| Compound | Theory | Remark | Threshold voltage shift [V] | Change in thickness on adding the layer [Å] | Energy per cation with respect to the bulk crystalline oxide [eV] |
|---|---|---|---|---|---|
| a-SiO₂/mostly crystalline HfO₂ interface with a 75/25 Al/Sn mixed-oxide layer | DFT (r2SCAN) | a learned potential made the glass | -0.050 | 2.180 | 0.542 |